vdW-DF-C09 predicts that Ru2PtNi (Pmmm) has a volume of the unit cell of 52.70 Å³ and a number of atoms in the cell of 4.